DFT results

DFT (r2SCAN) predicts that MgRh3Ge7 (R-3c) has an E above hull of 88 meV per atom, a crystal binding energy relative to isolated atoms of 4.39 eV per atom, a density of states at the Fermi level of 0.22 per eV per atom, a band-structure Sommerfeld coefficient γ_band of 5.7 mJ/(mol K²) and a D_calc of 7.70 g cm⁻³.